r2SCAN+rVV10 with HSE06 band edges predicts that cubic PbSe(110) on top of tetragonal NbO2(100) has a VBM of PbSe relative to NbO2 of 0.128 eV.

r2SCAN+rVV10 gives P63mc InN(11-20) on P4mm BaTiO3(110) (remark: this method missed its lab check) a VBM of InN relative to BaTiO3 of 1.32 eV and a CBM of InN relative to BaTiO3 of -0.83 eV.

r2SCAN+rVV10 with HSE06 band edges predicts that P63mc AlN(11-20) on Pnna BiTaO4(010) has a VBM of AlN relative to BiTaO4 of 1.15 eV and a CBM of AlN relative to BiTaO4 of 2.58 eV.

r2SCAN+rVV10 with HSE06 band edges predicts that trigonal BiPO4(0001) on top of hexagonal BN(0001) has a VBM of BiPO4 relative to BN of -1.30 eV.